Simulation summary

1. Al7P6As in R3m: DFT (PBEsol) unit cell volume (hexagonal axes) 872.3 Å³, number of formula units Z 3
2. YMg9 in R-3m: DFT (r2SCAN) unit cell volume (hexagonal axes) 712.5 Å³, number of formula units Z 3
3. Ga6N2P3As in P3m1: hybrid DFT (HSE06) unit cell volume 211.5 Å³, number of formula units Z 1
4. magnesium nickel hydride (MgNiH2) in P4/mmm, #123: DFT (r2SCAN) unit cell volume (4 atoms) 33.68 Å³
5. indium tungsten oxide (InWO4) in P-1, #2: DFT (PBEsol) unit cell volume 143.0 Å³, number of atoms in the cell 12, volume per atom 11.92 Å³
6. La6Ni2Au in Immm: DFT (r2SCAN) unit cell volume 1028 Å³, number of atoms in the cell 36
7. lithium ozonide (LiO3) in Imm2, #44: PET-MAD-S 1.6 (machine-learned potential) unit cell volume (8 atoms) 75.00 Å³, volume per atom 9.375 Å³
8. ordered ZnS0.5Te0.5 in P-4m2, #115: DFT (PBEsol) unit cell volume 93.46 Å³, number of atoms in the cell 4, volume per atom 23.36 Å³
9. SrAl2S4 in I422: HISS unit cell volume 327.7 Å³, number of formula units Z 2
10. CaSiAs2S6 in P1, #1: DFT (r2SCAN) unit cell volume (Z = 6) 1655 Å³, volume per atom 27.58 Å³
11. vanadium boride (VB4) in Immm, #71: AM05 unit cell volume (Z = 2) 76.95 Å³
12. intermetallic LiMg3Sc4Pt4 in P-1, #2: DFT (PBEsol) unit cell volume (Z = 1) 214.5 Å³
13. ordered Al0.5In0.5GaO3 in P-3m1, #164: DFT (PBEsol) unit cell volume 106.9 Å³, number of atoms in the cell 10, volume per atom 10.69 Å³
14. barium titanium arsenide (BaTiAs2) in P6_3/mmc, #194: HISS unit cell volume 194.9 Å³, number of formula units Z 2
15. zirconium orthosilicate (ZrSiO4) in I4_1/amd, #141: DFT (LDA) unit cell volume (Z = 4) 255.7 Å³
16. Pt2Pd3Cu in P4/mmm: PET-OMat-S (machine-learned potential) unit cell volume (6 atoms) 88.73 Å³
17. barium nickel vanadate (BaNi2V2O8) in R-3, #148: r2SCAN+U unit cell volume (hexagonal axes, 39 atoms) 494.5 Å³, volume per atom 12.68 Å³
18. intermetallic Nb2MoAu2 in I4/mmm, #139: DFT (r2SCAN) unit cell volume (10 atoms) 171.4 Å³, volume per atom 17.14 Å³
19. Ag2GeTe3 in Cmc2_1, #36: PET-OMat-S (machine-learned potential) unit cell volume (Z = 4) 775.0 Å³
20. thallium terbium selenide (TlTbSe2) in R-3m, #166: r2SCAN+rVV10 unit cell volume (hexagonal axes, Z = 3) 343.7 Å³
21. intermetallic Sc2Pt2Al in Immm, #71: DFT (r2SCAN) unit cell volume 182.2 Å³, number of formula units Z 2, volume per atom 18.22 Å³
22. radium magnesium fluoride (Ra2MgF6) in I4/mmm, #139: DFT (r2SCAN) unit cell volume 283.7 Å³, number of atoms in the cell 18, volume per atom 15.76 Å³
23. indium zirconium nitride (InZrN2) in Imma, #74: MACE-MPA-0 (machine-learned potential) unit cell volume 410.8 Å³, number of atoms in the cell 32
24. rubidium magnesium mercury chloride (Rb3MgHg2Cl9) in P-3m1, #164: r2SCAN+rVV10 unit cell volume 411.3 Å³, number of atoms in the cell 15